Computed values

compound; space group; method; remark; result
InSc₃O; Pm3̄m; DFT-LDA; -; unit cell volume (Z = 1) 81.63 Å³
PbSrSO₆; P312; r²SCAN; -; "conventional cell volume 121.0 Å³; number of formula units Z 1"
PtLaTe; Pnma; r2SCAN+rVV10; -; cell volume V (12 atoms) 313.1 Å³
IrMgNaH₆; P3m1; r²SCAN; -; "cell volume V 92.16 Å³; number of atoms in the cell 9"
Zr₄GaP₂Se₄; P2/m; r²SCAN; -; "unit cell volume 248.2 Å³; number of atoms in the cell 11"
Hf3PdCu2Zn3; P-62m; MACE-MPA-0 (machine-learned potential); -; "unit cell volume (9 atoms) 148.0 Å³; volume per atom 16.44 Å³"
AgFeLa₂N; P4/mmm; r²SCAN; -; "cell volume 105.4 Å³; number of formula units Z 1; volume per atom 21.08 Å³"
Fe₃As₂; P3̄m1; rMS-RPBEl; -; "unit cell volume (Z = 1) 65.93 Å³; volume per atom 13.19 Å³"
Th₂GeSe; I4₁/amd; r2SCAN+rVV10; -; "unit cell volume 433.4 Å³; number of atoms in the cell 16"
GaMgN; P4/nmm; HSE; -; "volume of the conventional unit cell 75.34 Å³; number of atoms in the cell 6"
ordered Sn₀.₂₅Ge₀.₇₅S₁.₂₅Se₀.₇₅; Cm; SevenNet-l3i5 (machine-learned potential); -; "cell volume 546.5 Å³; number of atoms in the cell 24"
InPtRhZr; I4̄m2; PET-OMat-S (machine-learned potential); -; unit cell volume (Z = 2) 141.2 Å³
V₃MnP₂; I4mm; r²SCAN; -; "unit cell volume 154.6 Å³; number of atoms in the cell 12"
Al₅N₄Sb; R3m; r2SCAN+D3(BJ); -; unit cell volume (hexagonal axes, 30 atoms) 398.0 Å³
VTi₃Si₄; Pmmm; PET-OMAD-S (machine-learned potential); -; cell volume (Z = 1) 110.3 Å³
Rh₃ScLa₂Sb₄; P4̄m2; r²SCAN; -; "volume of the unit cell 230.4 Å³; number of atoms in the cell 10"
NiRhTa₆; Pm3̄; r²SCAN; -; conventional cell volume (8 atoms) 132.8 Å³
Zn2Y; Fd-3m; PET-OMat-S (machine-learned potential); -; "conventional cell volume 463.5 Å³; number of atoms in the cell 24; volume per atom 19.31 Å³"
Ge₂STe; P4/mmm; GGA-PBE; -; "conventional cell volume 95.24 Å³; number of formula units Z 1; volume per atom 23.81 Å³"
ZnK₄Sb₂; R3̄m; GGA-PBEsol; -; "cell volume (hexagonal axes) 872.9 Å³; number of atoms in the cell 21"
GaAuSSe; P6₃mc; r2SCAN+D3(BJ); -; cell volume (8 atoms) 181.5 Å³
HgSrO2; R-3m; MACE-MPA-0+D3(BJ) (machine-learned potential); -; "volume of the unit cell (hexagonal axes) 247.6 Å³; number of atoms in the cell 12; volume per atom 20.63 Å³"
Sn₂TiBaO₆; P4mm; GGA-PBEsol; -; cell volume (10 atoms) 131.2 Å³
Tl2Zn3S4; Ibam; r²SCAN; -; "unit cell volume (36 atoms) 827.6 Å³; volume per atom 22.99 Å³"
BiNaKRb; F4̄3m; HSE; -; unit cell volume (Z = 4) 585.6 Å³
Ti₂ZrPb₃O₉; Pm; SevenNet-l3i5+D3(BJ) (machine-learned potential); -; unit cell volume (Z = 1) 203.3 Å³
SnHg₂Gd; P4/mmm; r²SCAN; -; unit cell volume (Z = 1) 97.64 Å³
CdK₂CsBr₅; I4/mcm; r2SCAN+rVV10; -; "volume of the conventional unit cell 1228 Å³; number of formula units Z 4"
HfSi2N4; I-42d; GFN1-xTB (tight binding); doubtful: it relaxed to a cell whose proportions differ from the given one's by over 8%; "volume of the conventional unit cell 323.5 Å³; number of formula units Z 4"
SiO₂; C2/c; rigid-ion Morse (force field); doubtful: it relaxed to a cell whose proportions differ from the given one's by over 8%; "unit cell volume 318.5 Å³; number of atoms in the cell 24; volume per atom 13.27 Å³"
Ga₅P₃As₂; Imm2; GFN1-xTB (tight binding); -; "unit cell volume 461.2 Å³; number of formula units Z 2; volume per atom 23.06 Å³"
Fe₂AcLaO₆; R3̄; r2SCAN+U; -; "unit cell volume (hexagonal axes) 745.8 Å³; number of atoms in the cell 60"